Computed values

We ran r2SCAN shifted to the HSE06 gap on CuAu-ordered CuInS2 and found that its computed energy difference ΔE (absorption onset minus band gap) is 0.01 eV, its lowest photon energy with direct absorption coefficient α_dir ≥ 10 μm⁻¹ is 2.46 eV, its optical absorption coefficient for vertical transitions at a wavelength of 589 nm is 7.4 per μm and its ideal PCE at 0.5 μm absorber thickness (direct transitions only) is 32.6 %.
When trigonal CsLiRuF6 (space group P312, trigonal) is calculated with r2SCAN shifted to the HSE06 gap, the computed energy difference ΔE (absorption onset minus band gap) is 0.03 eV, the lowest photon energy with direct absorption coefficient α_dir ≥ 10 μm⁻¹ is 6.50 eV, the optical absorption coefficient for vertical transitions at a wavelength of 589 nm is 0.00 per μm and the ideal PCE at 0.5 μm absorber thickness (direct transitions only) is 2.3 %.
We ran r2SCAN shifted to the HSE06 gap on monoclinic YIn3S6 (space group P21/m, monoclinic) and found that its computed energy difference ΔE (absorption onset minus band gap) is 0.32 eV, its lowest photon energy with direct absorption coefficient α_dir ≥ 10 μm⁻¹ is 3.00 eV, its optical absorption coefficient for vertical transitions at a wavelength of 589 nm is 0.00 per μm and its ideal PCE at 0.5 μm absorber thickness (direct transitions only) is 14.4 %.
We ran r2SCAN+U shifted to the HSE06 gap on triclinic Sr2Cr2O7 (space group P-1, triclinic) and found that its computed energy difference ΔE (absorption onset minus band gap) is 0.07 eV, its lowest photon energy with direct absorption coefficient α_dir ≥ 10 μm⁻¹ is 2.48 eV, its optical absorption coefficient for vertical transitions at a wavelength of 589 nm is 0.00 per μm and its ideal PCE at 0.5 μm absorber thickness (direct transitions only) is 14.0 %.
When FrNaCdS2 (space group I-4m2) is calculated with r2SCAN+rVV10 shifted to the HSE06 gap, the computed energy difference ΔE (absorption onset minus band gap) is 0.11 eV, the lowest photon energy with direct absorption coefficient α_dir ≥ 10 μm⁻¹ is 3.75 eV, the optical absorption coefficient for vertical transitions at a wavelength of 589 nm is 0.00 per μm and the ideal PCE at 0.5 μm absorber thickness (direct transitions only) is 9.3 %.
When monoclinic TlHgSbS3 (space group P21/m, monoclinic) is calculated with r2SCAN+rVV10 shifted to the HSE06 gap, the computed energy difference ΔE (absorption onset minus band gap) is 0.43 eV, the lowest photon energy with direct absorption coefficient α_dir ≥ 10 μm⁻¹ is 2.08 eV, the optical absorption coefficient for vertical transitions at a wavelength of 589 nm is 11 per μm and the ideal PCE at 0.5 μm absorber thickness (direct transitions only) is 19.6 %.
We ran r2SCAN+rVV10 shifted to the HSE06 gap on tetragonal RbMnAs (space group P4/nmm, tetragonal) and found that its computed energy difference ΔE (absorption onset minus band gap) is 0.07 eV, its lowest photon energy with direct absorption coefficient α_dir ≥ 10 μm⁻¹ is 2.37 eV, its optical absorption coefficient for vertical transitions at a wavelength of 589 nm is 3.7 per μm and its ideal PCE at 0.5 μm absorber thickness (direct transitions only) is 25.9 %.
We ran r2SCAN shifted to the HSE06 gap on RbCu(SO4)2 (space group P-1) and found that its computed energy difference ΔE (absorption onset minus band gap) is 0.03 eV, its lowest photon energy with direct absorption coefficient α_dir ≥ 10 μm⁻¹ is 2.29 eV, its optical absorption coefficient for vertical transitions at a wavelength of 589 nm is 0.00 per μm and its ideal PCE at 0.5 μm absorber thickness (direct transitions only) is 18.3 %.
When rhombohedral FrAcPo2 (space group R-3m, rhombohedral) is calculated with r2SCAN shifted to the HSE06 gap+SOC, the computed energy difference ΔE (absorption onset minus band gap) is 0.18 eV, the lowest photon energy with direct absorption coefficient α_dir ≥ 10 μm⁻¹ is 2.06 eV, the optical absorption coefficient for vertical transitions at a wavelength of 589 nm is 11 per μm and the ideal PCE at 0.5 μm absorber thickness (direct transitions only) is 26.1 %.
We ran r2SCAN shifted to the HSE06 gap on rhombohedral PrNpO4 (space group R-3m, rhombohedral) (remark: 4f levels left out) and found that its computed energy difference ΔE (absorption onset minus band gap) is 0.28 eV, its lowest photon energy with direct absorption coefficient α_dir ≥ 10 μm⁻¹ is 2.91 eV, its optical absorption coefficient for vertical transitions at a wavelength of 589 nm is 0.00 per μm and its ideal PCE at 0.5 μm absorber thickness (direct transitions only) is 9.5 %.
We ran r2SCAN+rVV10 shifted to the HSE06 gap on monoclinic Na3CeCl7 (space group Cm, monoclinic) and found that its computed energy difference ΔE (absorption onset minus band gap) is 0.10 eV, its lowest photon energy with direct absorption coefficient α_dir ≥ 10 μm⁻¹ is 2.53 eV, its optical absorption coefficient for vertical transitions at a wavelength of 589 nm is 0.00 per μm and its ideal PCE at 0.5 μm absorber thickness (direct transitions only) is 15.9 %.
We ran r2SCAN+U shifted to the HSE06 gap on triclinic Ti5V(PO4)6 (space group P1, triclinic) and found that its computed energy difference ΔE (absorption onset minus band gap) is 0.00 eV, its lowest photon energy with direct absorption coefficient α_dir ≥ 10 μm⁻¹ is 1.54 eV and its ideal PCE at 0.5 μm absorber thickness (direct transitions only) is 22.1 %.
When triclinic MnFe5(PO4)6 (space group P1, triclinic) is calculated with r2SCAN+U shifted to the HSE06 gap, the computed energy difference ΔE (absorption onset minus band gap) is 0.01 eV, the lowest photon energy with direct absorption coefficient α_dir ≥ 10 μm⁻¹ is 3.27 eV, the optical absorption coefficient for vertical transitions at a wavelength of 589 nm is 0.00 per μm and the ideal PCE at 0.5 μm absorber thickness (direct transitions only) is 8.6 %.
When triclinic C16H15ClN2O (space group P-1, triclinic) is calculated with r2SCAN+rVV10 shifted to the HSE06 gap, the computed energy difference ΔE (absorption onset minus band gap) is 0.06 eV, the lowest photon energy with direct absorption coefficient α_dir ≥ 10 μm⁻¹ is 2.82 eV, the optical absorption coefficient for vertical transitions at a wavelength of 589 nm is 0.00 per μm and the ideal PCE at 0.5 μm absorber thickness (direct transitions only) is 11.6 %.
When monoclinic NaEuBO3 (space group C2/m, monoclinic) is calculated with r2SCAN shifted to the HSE06 gap, the computed energy difference ΔE (absorption onset minus band gap) is 0.19 eV, the lowest photon energy with direct absorption coefficient α_dir ≥ 10 μm⁻¹ is 3.47 eV, the optical absorption coefficient for vertical transitions at a wavelength of 589 nm is 0.00 per μm and the ideal PCE at 0.5 μm absorber thickness (direct transitions only) is 11.7 %.
We ran r2SCAN shifted to the HSE06 gap on tetragonal BiAuOTe (space group P4/nmm, tetragonal) and found that its computed energy difference ΔE (absorption onset minus band gap) is 0.38 eV, its lowest photon energy with direct absorption coefficient α_dir ≥ 10 μm⁻¹ is 1.26 eV, its optical absorption coefficient for vertical transitions at a wavelength of 589 nm is 26 per μm and its ideal PCE at 0.5 μm absorber thickness (direct transitions only) is 11.9 %.
When CsSbS6 (space group P21/c) is calculated with r2SCAN+rVV10 shifted to the HSE06 gap, the computed energy difference ΔE (absorption onset minus band gap) is 0.12 eV, the lowest photon energy with direct absorption coefficient α_dir ≥ 10 μm⁻¹ is 2.95 eV, the optical absorption coefficient for vertical transitions at a wavelength of 589 nm is 0.00 per μm and the ideal PCE at 0.5 μm absorber thickness (direct transitions only) is 12.9 %.
When monoclinic PtAuF6 (space group C2/c, monoclinic) is calculated with r2SCAN shifted to the HSE06 gap, the computed energy difference ΔE (absorption onset minus band gap) is 0.00 eV, the lowest photon energy with direct absorption coefficient α_dir ≥ 10 μm⁻¹ is 2.04 eV and the ideal PCE at 0.5 μm absorber thickness (direct transitions only) is 22.6 %.
When KAsSe2 (space group Cc) is calculated with r2SCAN+rVV10 shifted to the HSE06 gap, the computed energy difference ΔE (absorption onset minus band gap) is 0.12 eV, the lowest photon energy with direct absorption coefficient α_dir ≥ 10 μm⁻¹ is 2.84 eV, the optical absorption coefficient for vertical transitions at a wavelength of 589 nm is 0.00 per μm and the ideal PCE at 0.5 μm absorber thickness (direct transitions only) is 13.1 %.
When BaV2TeO8 (space group C2/m) is calculated with r2SCAN shifted to the HSE06 gap, the computed energy difference ΔE (absorption onset minus band gap) is 0.38 eV, the lowest photon energy with direct absorption coefficient α_dir ≥ 10 μm⁻¹ is 2.94 eV, the optical absorption coefficient for vertical transitions at a wavelength of 589 nm is 0.00 per μm and the ideal PCE at 0.5 μm absorber thickness (direct transitions only) is 4.7 %.
When monoclinic Cs4Au2O (space group C2/m, monoclinic) is calculated with r2SCAN shifted to the HSE06 gap, the computed energy difference ΔE (absorption onset minus band gap) is 0.67 eV, the lowest photon energy with direct absorption coefficient α_dir ≥ 10 μm⁻¹ is 2.84 eV, the optical absorption coefficient for vertical transitions at a wavelength of 589 nm is 0.30 per μm and the ideal PCE at 0.5 μm absorber thickness (direct transitions only) is 12.8 %.
When monoclinic Li2YbGeOS3 (space group Cm, monoclinic) is calculated with r2SCAN shifted to the HSE06 gap+SOC, the computed energy difference ΔE (absorption onset minus band gap) is 0.02 eV, the lowest photon energy with direct absorption coefficient α_dir ≥ 10 μm⁻¹ is 2.22 eV, the optical absorption coefficient for vertical transitions at a wavelength of 589 nm is 2.4 per μm and the ideal PCE at 0.5 μm absorber thickness (direct transitions only) is 19.7 %.
We ran r2SCAN+U shifted to the HSE06 gap on Ca3CoRhO6 (space group P-1) and found that its computed energy difference ΔE (absorption onset minus band gap) is 0.03 eV, its lowest photon energy with direct absorption coefficient α_dir ≥ 10 μm⁻¹ is 1.73 eV, its optical absorption coefficient for vertical transitions at a wavelength of 589 nm is 6.7 per μm and its ideal PCE at 0.5 μm absorber thickness (direct transitions only) is 29.4 %.
We ran r2SCAN+U shifted to the HSE06 gap on orthorhombic ZnVO3 (space group Pnma, orthorhombic) and found that its computed energy difference ΔE (absorption onset minus band gap) is 0.29 eV, its lowest photon energy with direct absorption coefficient α_dir ≥ 10 μm⁻¹ is 2.93 eV, its optical absorption coefficient for vertical transitions at a wavelength of 589 nm is 0.00 per μm and its ideal PCE at 0.5 μm absorber thickness (direct transitions only) is 14.1 %.
When tetragonal Li2TlAlSe4 (space group I-4, tetragonal) is calculated with r2SCAN+rVV10 shifted to the HSE06 gap, the computed energy difference ΔE (absorption onset minus band gap) is 0.01 eV, the lowest photon energy with direct absorption coefficient α_dir ≥ 10 μm⁻¹ is 2.80 eV, the optical absorption coefficient for vertical transitions at a wavelength of 589 nm is 0.00 per μm and the ideal PCE at 0.5 μm absorber thickness (direct transitions only) is 13.4 %.
We ran r2SCAN+rVV10 shifted to the HSE06 gap on monoclinic Ag2In2GeSe6 (space group Cc, monoclinic) and found that its computed energy difference ΔE (absorption onset minus band gap) is 0.29 eV, its lowest photon energy with direct absorption coefficient α_dir ≥ 10 μm⁻¹ is 2.83 eV, its optical absorption coefficient for vertical transitions at a wavelength of 589 nm is 3.2 per μm and its ideal PCE at 0.5 μm absorber thickness (direct transitions only) is 23.7 %.
We ran r2SCAN+rVV10 shifted to the HSE06 gap on rhombohedral Bi2MgTe4 (space group R-3m, rhombohedral) and found that its computed energy difference ΔE (absorption onset minus band gap) is 0.42 eV, its lowest photon energy with direct absorption coefficient α_dir ≥ 10 μm⁻¹ is 1.90 eV, its optical absorption coefficient for vertical transitions at a wavelength of 589 nm is 23 per μm and its ideal PCE at 0.5 μm absorber thickness (direct transitions only) is 23.0 %.
When monoclinic YWN3 (space group Pm, monoclinic) is calculated with r2SCAN shifted to the HSE06 gap, the computed energy difference ΔE (absorption onset minus band gap) is 0.04 eV, the lowest photon energy with direct absorption coefficient α_dir ≥ 10 μm⁻¹ is 3.05 eV, the optical absorption coefficient for vertical transitions at a wavelength of 589 nm is 2.2 per μm and the ideal PCE at 0.5 μm absorber thickness (direct transitions only) is 22.5 %.
When Cu2ZrSeS2 (space group C2/m) is calculated with r2SCAN shifted to the HSE06 gap, the computed energy difference ΔE (absorption onset minus band gap) is 0.52 eV, the lowest photon energy with direct absorption coefficient α_dir ≥ 10 μm⁻¹ is 2.21 eV, the optical absorption coefficient for vertical transitions at a wavelength of 589 nm is 8.3 per μm and the ideal PCE at 0.5 μm absorber thickness (direct transitions only) is 20.1 %.
We ran r2SCAN shifted to the HSE06 gap+SOC on tetragonal FrI2F (space group P4/mmm, tetragonal) and found that its computed energy difference ΔE (absorption onset minus band gap) is 0.56 eV, its lowest photon energy with direct absorption coefficient α_dir ≥ 10 μm⁻¹ is 3.39 eV, its optical absorption coefficient for vertical transitions at a wavelength of 589 nm is 0.13 per μm and its ideal PCE at 0.5 μm absorber thickness (direct transitions only) is 11.5 %.
When tetragonal CuInSnSe4 (space group I-4, tetragonal) is calculated with r2SCAN+rVV10 shifted to the HSE06 gap, the computed energy difference ΔE (absorption onset minus band gap) is 0.02 eV, the lowest photon energy with direct absorption coefficient α_dir ≥ 10 μm⁻¹ is 2.12 eV, the optical absorption coefficient for vertical transitions at a wavelength of 589 nm is 9.6 per μm and the ideal PCE at 0.5 μm absorber thickness (direct transitions only) is 31.7 %.
When Rb3La2PrTe6 (space group C2/m) is calculated with r2SCAN+rVV10 shifted to the HSE06 gap (remark: 4f levels left out), the computed energy difference ΔE (absorption onset minus band gap) is 0.57 eV, the lowest photon energy with direct absorption coefficient α_dir ≥ 10 μm⁻¹ is 2.82 eV, the optical absorption coefficient for vertical transitions at a wavelength of 589 nm is 0.00 per μm and the ideal PCE at 0.5 μm absorber thickness (direct transitions only) is 6.7 %.